Simulation summary

3C-SiC in F-43m, -2% uniaxial strain along [001] by PET-OMAD-S (machine-learned potential) → isotropic average of the lattice thermal conductivity tensor at 300 K 493.2 W/m·K, phonon thermal conductivity perpendicular to the c-axis at 300 K 502.2 W/m·K, c-axis lattice thermal conductivity at 300 K 475.1 W/m·K, directionally averaged lattice thermal conductivity at 300 K without isotope scattering 577.8 W/m·K [expt.: unstrained SiC (β, F-43m): thermal conductivity = 4.9 W/(cm K), or 490 W/(m K)]
zinc-blende AlAs in F-43m by PET-MAD-S 1.6+D3(BJ) (machine-learned potential) → isotropic average of the lattice thermal conductivity tensor at 300 K 90.76 W/m·K, directionally averaged lattice thermal conductivity at 300 K without isotope scattering 90.76 W/m·K [expt.: thermal conductivity = 91 W/(m K) (zincblende, 298 K)]
AlBAs2 in P-4m2 by PET-OMat-S (machine-learned potential) → isotropic average of the lattice thermal conductivity tensor at 300 K 75.77 W/m·K, phonon thermal conductivity perpendicular to the c-axis at 300 K 79.19 W/m·K, c-axis lattice thermal conductivity at 300 K 68.92 W/m·K, directionally averaged lattice thermal conductivity at 300 K without isotope scattering 76.75 W/m·K
half-Heusler ScPdSb in F-43m, at 6 GPa by PET-OMAD-S (machine-learned potential) → isotropic average of the lattice thermal conductivity tensor at 300 K 16.93 W/m·K, directionally averaged lattice thermal conductivity at 300 K without isotope scattering 17.30 W/m·K
spinel MgRh2O4 by PET-MAD-S 1.6 (machine-learned potential) → isotropic average of the lattice thermal conductivity tensor at 300 K 52.44 W/m·K, directionally averaged lattice thermal conductivity at 300 K without isotope scattering 52.74 W/m·K